Computed values

According to r²SCAN, potassium aurate [Pmmm] has a ρ of 7.01 g/cm³, an energy above the lowest-energy combination of other phases of 7 meV/atom and a cohesive energy of 3.37 eV per atom. In the lab, it shows a density of 7.06 g/cm³ (X-ray powder diffraction).

At the r2SCAN+rVV10 level, TiCuBi [Pmma] shows a net magnetic moment of the monolayer of 0.73 μB per formula unit, a layer thickness between outermost atomic planes of 6.59 Å, a lattice strain on going from bulk to free-standing monolayer of 0.0 %, a d_interlayer (bulk) of 9.93 Å and a shortest interlayer contact distance d_min of 3.89 Å.

At the HSE level, PtAuTeO₆ [C2/c] shows a largest magnitude of the magnetisation integrated over one Au-centred atomic sphere of 0.54 μ_B.

According to r²SCAN, PbCd₂O₄ [Pbam] has an average electron effective mass of 0.15 m_e. In the lab, PbCd2O4 (amorphous) shows an electron mass of 0.3 m_e.

According to r²SCAN, Ag₂Al₂SeS₃ [C2] (remark: signs depend on the cell's orientation) has a r32^el of 0.62 pm/V, a r43^el of 0.61 pm/V, a r12^el of -0.33 pm/V, a r52^el of 0.49 pm/V, a r41^el of 0.46 pm/V and a r61^el of -0.33 pm/V.

According to r²SCAN, Ca2Pd6InB [C2/m] has a minimum palladium–boron bond distance d_min of 2.07 Å, a minimum palladium–indium bond distance d_min of 2.68 Å and a minimum calcium–palladium bond distance d_min of 3.00 Å.

According to HSE, SrCaZnAs₂ [Cmc2₁] has a calculated Eg of 1.32 eV.

According to r²SCAN, Ta₄Ru₅Zn [P4/mmm] has a D(EF) with spin-orbit interaction of 0.62 per eV per atom and an E_coh with spin-orbit coupling of 6.62 eV per atom.